Calculated properties

1. cadmium telluride, at 1 GPa: PBEsol electron effective mass 0.06 electron masses; vs experimental value: CdTe (F-43m) at ambient pressure: electron mass 0.096 m_e (298 K, density-of-states)
2. ordered Na0.5K0.5Cl (Cmcm): r²SCAN electron effective mass 0.47 electron masses
3. Rb2SeI2Cl4 (I4/m): r2SCAN+rVV10 electron effective mass 0.36 electron masses
4. Zn3HgS3Se (P3m1), +3% uniaxial strain along [1-100], other dimensions held: PBEsol electron effective mass 0.10 electron masses
5. ordered Mg0.5Zn0.5Se (P3m1): mBJ electron effective mass 0.22 electron masses
6. InAl2N3 (P-3m1): SCAN (remark: doubtful) electron effective mass 0.37 electron masses
7. GaBNP (P3m1), -1.5% biaxial strain in the (0001) plane: revPBE electron effective mass 0.24 electron masses
8. WMoS2Se2 (P-3m1), +0.5% uniaxial strain along [1-100]: PBE+D3(BJ) (remark: doubtful: the gap is so narrow that the bands may be inverted) electron effective mass 0.65 electron masses